{"formula": "orthorhombic AgLiTl2I2Cl2", "sg": "Pmm2, No. 25", "xc": "vdW-DF-cx", "ΔEf [eV atom⁻¹]": -1.0}
{"formula": "Ca5CrN5", "sg": "Pbcm", "xc": "r²SCAN", "ΔEf [eV atom⁻¹]": -1.1}
{"formula": "monoclinic Pt3Se4Te2", "sg": "Cm, No. 8", "xc": "rev-vdW-DF2", "ΔEf [eV atom⁻¹]": -0.4}
{"formula": "tetragonal SnIn2Se", "sg": "I-42d, No. 122", "xc": "HSE06+D3", "ΔEf [eV atom⁻¹]": -0.2}
{"formula": "monoclinic GaLiSeS", "sg": "Cc, No. 9", "xc": "r²SCAN", "ΔEf [eV atom⁻¹]": -1.1}
{"formula": "monoclinic RuCo3La8", "sg": "Cm, No. 8", "xc": "r²SCAN", "ΔEf [eV atom⁻¹]": 0.0}
{"formula": "trigonal PuScRbBr6", "sg": "P-31c, No. 163", "xc": "r²SCAN+rVV10", "ΔEf [eV atom⁻¹]": -1.9}
{"formula": "rhombohedral Ag3LiNa2C6", "sg": "R32, No. 155", "xc": "HSE06", "ΔEf [eV atom⁻¹]": 0.4}